First-principles data

* Li2 O4 Rb2 Si1 (P-1): r2SCAN meta-GGA mean Bader basin volume V_Bader of Rb 24.1 Å3, mean Bader basin volume V_Bader of Li 3.0 Å3, mean Bader basin volume V_Bader of Si 2.9 Å3, mean Bader basin volume V_Bader of O 17.7 Å3
* Au2 Ca1 Y2 (P4/mbm): r2SCAN meta-GGA Y–Au nearest-neighbor distance 3.07 Å, Ca–Au nearest-neighbor distance 3.18 Å
* Si4 Y2 Zr3 (P2_1/c): r2SCAN meta-GGA lightness in the CIE L*a*b* color space 72, redness (a*) 1, CIELAB yellow-blue coordinate b* 3, CIELAB chroma C* 3
* O4 Pr4 Se3 (Amm2), T = 600 K: r2SCAN meta-GGA phonon thermal conductivity along the a axis 2.8 W m⁻¹ K⁻¹, b-axis lattice thermal conductivity 3.5 W m⁻¹ K⁻¹, lattice part of the thermal conductivity along c 1.4 W m⁻¹ K⁻¹